Computed values

[r2SCAN meta-GGA] SrAl2H2 in P-3m1: dip position in the reflection spectrum = 510 nm, reflectance at the dip = 42 %
[r2SCAN meta-GGA] Ni21InB20 in Pm-3m: dip position in the reflection spectrum = 520 nm, reflectance at the dip = 40 %
[r2SCAN meta-GGA] NiCu5Zn6 in Cmmm: dip position in the reflection spectrum = 440 nm, reflectance at the dip = 32 %
[r2SCAN meta-GGA] NiAu4Zn3 in P4/mmm: dip position in the reflection spectrum = 400 nm, reflectance at the dip = 51 %
[r²SCAN+rVV10] InTi4Se8 in R-3m: dip position in the reflection spectrum = 460 nm, reflectance at the dip = 26 %
[r2SCAN meta-GGA] Nb4Pd4Pt3 in C2/m: dip position in the reflection spectrum = 440 nm, reflectance at the dip = 53 %
[r2SCAN meta-GGA] Ba2PdPt4Ga3 in P-4m2: dip position in the reflection spectrum = 490 nm, reflectance at the dip = 45 %
[r2SCAN meta-GGA] Ru2TiGe in P4/mmm: dip position in the reflection spectrum = 390 nm, reflectance at the dip = 53 %
[r2SCAN meta-GGA] TmCu4Al8 in I4/mmm: dip position in the reflection spectrum = 650 nm, reflectance at the dip = 64 %
[r2SCAN meta-GGA] Y2ZrPd3Al3 in Amm2: dip position in the reflection spectrum = 690 nm, reflectance at the dip = 52 %
[r2SCAN meta-GGA] Hf6Os7Al16 in Fm-3m: dip position in the reflection spectrum = 520 nm, reflectance at the dip = 47 %
[r2SCAN meta-GGA] LaNiRhB2C in I-4m2: dip position in the reflection spectrum = 620 nm, reflectance at the dip = 48 %
[r2SCAN meta-GGA] HfTaCAs in P-3m1: dip position in the reflection spectrum = 430 nm, reflectance at the dip = 40 %
[r2SCAN meta-GGA] V3W2Cr4 in P-3m1: dip position in the reflection spectrum = 410 nm, reflectance at the dip = 57 %
[r2SCAN meta-GGA] Fe6CoAl in P4/mmm: dip position in the reflection spectrum = 410 nm, reflectance at the dip = 51 %
[r2SCAN meta-GGA] Sc5Co4In in P4/mmm: dip position in the reflection spectrum = 620 nm, reflectance at the dip = 44 %
[r²SCAN+rVV10] Ag5TeSe2 in I4/mmm: dip position in the reflection spectrum = 560 nm, reflectance at the dip = 30 %
[r2SCAN meta-GGA] ScZn2Sn2 in Cmcm: dip position in the reflection spectrum = 680 nm, reflectance at the dip = 62 %
[r²SCAN+rVV10] AgRh2Te4 in Fd-3m: dip position in the reflection spectrum = 410 nm, reflectance at the dip = 41 %
[r2SCAN meta-GGA] MgZn4Al2 in I4/mmm: dip position in the reflection spectrum = 720 nm, reflectance at the dip = 77 %
[r2SCAN meta-GGA] Sr2AgSn3 in Fmmm: dip position in the reflection spectrum = 420 nm, reflectance at the dip = 45 %
[r2SCAN meta-GGA] Ba2Pd3CuGe4 in P-4m2: dip position in the reflection spectrum = 420 nm, reflectance at the dip = 31 %
[r2SCAN meta-GGA] La3AuGa2 in P4/mmm: dip position in the reflection spectrum = 610 nm, reflectance at the dip = 59 %
[r2SCAN meta-GGA] BaRh2Ga2 in I4/mmm: dip position in the reflection spectrum = 530 nm, reflectance at the dip = 47 %
[r2SCAN meta-GGA] Ti4CrPd3 in P4/mmm: dip position in the reflection spectrum = 480 nm, reflectance at the dip = 47 %
[r2SCAN meta-GGA] La6IrGe2 in P-62m: dip position in the reflection spectrum = 500 nm, reflectance at the dip = 45 %
[r2SCAN meta-GGA] Ag4Zn3In in Immm: dip position in the reflection spectrum = 690 nm, reflectance at the dip = 73 %
[r2SCAN meta-GGA] BaIn7 in P4/mmm: dip position in the reflection spectrum = 650 nm, reflectance at the dip = 62 %
[r2SCAN meta-GGA] Zr2Ir4GaSi3 in P-4m2: dip position in the reflection spectrum = 630 nm, reflectance at the dip = 45 %
[r²SCAN+rVV10] La4SbTe7 in P-4m2: dip position in the reflection spectrum = 650 nm, reflectance at the dip = 25 %
[r2SCAN meta-GGA] Cu2SeS3 in Pm: dip position in the reflection spectrum = 570 nm, reflectance at the dip = 12 %
[r2SCAN meta-GGA] Ba2MgAu in Amm2: dip position in the reflection spectrum = 450 nm, reflectance at the dip = 44 %